Within DFT-r2SCAN, Ti5Ni3 (P4/mmm, tetragonal) is found to have a unit cell volume of 113.9 Å³, a number of atoms in the cell of 8 and a volume per atom of 14.24 Å³.

Cs2Ba2Mg7Ga4F24 (Fd-3m, cubic) was studied in DFT-r2SCAN, where its unit cell volume (Z = 8) equals 4387 Å³.

Within DFT-r2SCAN, Sc7In3N2 (Cmmm) is found to have a unit cell volume of 446.2 Å³, a number of formula units Z of 2 and a volume per atom of 18.59 Å³.

Ta2CrWN2 (P4mm, tetragonal) was studied in DFT-r2SCAN, where its unit cell volume (Z = 1) equals 70.19 Å³.

TlAlPAs (Cc) was studied in WC, where its unit cell volume equals 395.0 Å³ and its number of atoms in the cell equals 16.

Within MACE-MPA-0 (machine-learned potential), VSn2 (P6422) is found to have a unit cell volume of 179.4 Å³ and a number of atoms in the cell of 9.

Within r2SCAN+rVV10, VBr2 (Pnn2, orthorhombic) is found to have a unit cell volume of 440.8 Å³ and a number of atoms in the cell of 18.

In2AlGaS4 (I-42m, tetragonal) was studied in DFT-HSE06, where its unit cell volume equals 378.0 Å³, its number of formula units Z equals 2 and its volume per atom equals 23.63 Å³.

Within PET-OMat-S (machine-learned potential), Sn2Ge2RuP4 (P1, triclinic) is found to have a unit cell volume of 185.1 Å³ and a number of atoms in the cell of 9.

Within GFN1-xTB (tight binding), beta-tin Ge is found to have a unit cell volume (4 atoms) of 76.97 Å³ and a volume per atom of 19.24 Å³.

Within MACE-MPA-0 (a learned potential that was trained on PBE), at its own relaxed structure and not DFT's, monoclinic HfO2 (P21/c, monoclinic) is found to have a unit cell volume (12 atoms) of 141.0 Å³.

CsCu2I3 (I-4, tetragonal) was studied in r2SCAN+rVV10, where its unit cell volume (24 atoms) equals 871.9 Å³.